HSE06 predicts that S on Ta's site in amorphous Ta2O5 (remark: this method missed its lab check; a learned potential made the glass; often inside a band) has a SD of vertical charge transition level from E_VBM across defect sites (q: 0 → +1) of 0.40 eV.
HSE06 gives Al on the La site (AlLa) in a-La0.4O0.6 (remark: this method missed its lab check; a learned potential made the glass; only 3 of 6 sites gave a value) a SD of vertical charge transition level from E_VBM across defect sites (q: +1 → 0) of 0.57 eV.
HSE06 predicts that Sn on the Si site (SnSi) in a-La0.1818Si0.1818O0.6364 (remark: this method missed its lab check; a learned potential made the glass) has a SD of vertical charge transition level from E_VBM across defect sites (q: 0 → -1) of 0.19 eV, a SD of vertical charge transition level from E_VBM across defect sites (q: -1 → 0) of 0.36 eV, a SD of vertical charge transition level from E_VBM across defect sites (q: -1 → -2) of 0.30 eV and a SD of vertical charge transition level from E_VBM across defect sites (q: -2 → -1) of 0.59 eV.
HSE06 gives an interstitial N atom (N_i) in a-Zr0.3333O0.6667 (remark: this method missed its lab check; a learned potential made the glass; only 2 of 6 sites gave a value) a SD of vertical charge transition level from E_VBM across defect sites (q: +1 → 0) of 0.49 eV.
HSE06 gives Zn vacancy in amorphous InGaZnO4 (remark: this method missed its lab check; a learned potential made the glass; often inside a band) a SD of vertical charge transition level from E_VBM across defect sites (q: -1 → -2) of 0.24 eV.
HSE06 gives an interstitial Ti atom (Ti_i) in a-Al0.5N0.5 (remark: this method missed its lab check in oxides; a learned potential made the glass; only 3 of 6 sites gave a value) a SD of vertical charge transition level from E_VBM across defect sites (q: +2 → +1) of 0.19 eV and a SD of vertical charge transition level from E_VBM across defect sites (q: +1 → 0) of 0.03 eV.